Simulation summary

crystal & space group & case & theory & remark & κ$_{L}$ along a in a single 100 nm grain [W/mK] & intragrain lattice thermal conductivity along b for a grain size of 100 nm [W/mK] & lattice thermal conductivity along the c axis within a single 100 nm grain [W/mK] \\
\hline
MgSO4 & Pnma & at 300 K & r²SCAN & - & 3.5 & 4.6 & 4.1 \\
NaLa2RuO6 & P21/c & at 600 K & r²SCAN & - & 1.4 & 1.4 & 1.4 \\
Se$_{2}$Sr$_{3}$Te & P$\bar{3}$m1 & 300 K & r2SCAN+rVV10 & - & 5.8 & 5.8 & 5.6 \\
Bi$_{2}$O$_{2}$Se$_{3}$Sr$_{2}$ & C2/m & 600 K & r²SCAN & - & 0.47 & 1.2 & 0.43 \\
As$_{4}$Ca$_{3}$Si$_{2}$ & C2/c & 300 K & r²SCAN & - & 3.2 & 2.4 & 3.0 \\
monoclinic O$_{7}$P$_{2}$Si & P2$_{1}$/c & 300 K & r²SCAN & - & 7.2 & 4.7 & 5.1 \\
copper indium gallium sulfide (Cu$_{2}$InGaS$_{4}$) & I$\bar{4}$2m & 300 K & r²SCAN & - & 3.7 & 3.7 & 2.8 \\
AsAuO$_{4}$ & C2/c & 600 K & r²SCAN & - & 3.9 & 1.4 & 3.6 \\
rubidium gadolinium selenide (RbGdSe$_{2}$) & R$\bar{3}$m & 600 K & r2SCAN+rVV10 & - & 1.7 & 1.7 & 0.88 \\
johannsenite (CaMnO$_{6}$Si$_{2}$) & - & 300 K & r2SCAN+U & - & 3.3 & 2.9 & 6.5 \\
lutetium titanium oxide (Lu$_{2}$TiO$_{5}$) & Pnma & 600 K & r²SCAN & - & 2.2 & 3.7 & 2.5 \\
gadolinium indium oxide (Gd$_{3}$InO$_{6}$) & R$\bar{3}$ & 300 K & r²SCAN & - & 5.5 & 5.5 & 4.7 \\
calcium nickel ruthenium oxide (CaNiRuO$_{6}$) & C2 & 600 K & r2SCAN+U & - & 2.9 & 2.5 & 1.4 \\
manganese titanium oxide (Mn$_{2}$TiO$_{6}$) & P$\bar{3}$1m & 300 K & r2SCAN+U & - & 10 & 10 & 9.3 \\
CoGeO$_{6}$Y$_{2}$ & P2$_{1}$/c & 600 K & r2SCAN+U & - & 2.8 & 2.9 & 2.8 \\
RhSeF & C2/m & at 300 K & r2SCAN+rVV10 & - & 4.1 & 20 & 10 \\
calcium tungsten oxide (Ca$_{3}$WO$_{6}$) & R$\bar{3}$ & 300 K & r²SCAN & - & 4.2 & 4.2 & 3.6 \\
intermetallic SrMg$_{2}$Bi$_{2}$ & P$\bar{3}$m1 & 600 K & r2SCAN+rVV10 & - & 2.0 & 2.0 & 1.8 \\
BaB2S4 & Cc & at 600 K & r²SCAN & - & 0.60 & 0.46 & 1.3 \\
bismuth ruthenium oxide (Bi$_{2}$RuO$_{6}$) & P4$_{2}$/mnm & 300 K & r²SCAN & metallic, and in good metals electrons carry most of the heat; the lattice part leaves out scattering by electrons, so may be too high & 2.7 & 2.7 & 2.8 \\
Sr5NbN5 & Pbcm & at 300 K & r²SCAN & - & 1.9 & 1.7 & 2.3 \\
Ca$_{2}$O$_{6}$SbY & Pc & 300 K & r²SCAN & - & 1.4 & 1.4 & 1.4 \\
AsCrO$_{6}$Sn & P4$_{2}$nm & 300 K & r2SCAN+U & - & 13 & 13 & 13 \\
FNTh & R$\bar{3}$m & 300 K & r²SCAN & - & 6.6 & 6.6 & 2.9 \\